Computed values

At the DFT (r2SCAN) level, Pt₂IrRh₄Ni₂ [C2/m, #12] shows an electrons per atom (filled shells, Ni 3d) of 8.7, a band centre from the Fermi level (filled shells, Ni 3d) of -2.12 eV, an electrons per atom (filled shells, Rh 4d) of 8.2, a band centre from the Fermi level (filled shells, Rh 4d) of -3.07 eV, an electrons per atom (filled shells, Ir 5d) of 7.9 and a band centre from the Fermi level (filled shells, Ir 5d) of -3.43 eV.
According to r2SCAN+rVV10, Bi₂MgCa [P4/nmm, #129] has an electrons per atom (filled shells, Bi 6s) of 1.9, a band centre from the Fermi level (filled shells, Bi 6s) of -10.87 eV, an electrons per atom (filled shells, Bi 6p) of 4.2 and a band centre from the Fermi level (filled shells, Bi 6p) of -2.41 eV.
According to DFT (r2SCAN), ZnLi₄Se₃ [Cc, #9] has an electrons per atom (filled shells, Zn 3d) of 10, a band centre from the valence band top (filled shells, Zn 3d) of -6.29 eV, an electrons per atom (filled shells, Se 4p) of 5.3 and a band centre from the valence band top (filled shells, Se 4p) of -1.63 eV.
At the DFT (r2SCAN) level, Ga₄O₉B₂ [C2/m, #12] shows an electrons per atom (filled shells, Ga 4s) of 0.5, a band centre from the valence band top (filled shells, Ga 4s) of -6.00 eV, an electrons per atom (filled shells, Ga 4p) of 0.7, a band centre from the valence band top (filled shells, Ga 4p) of -3.89 eV, an electrons per atom (filled shells, B 2p) of 1.0 and a band centre from the valence band top (filled shells, B 2p) of -4.25 eV.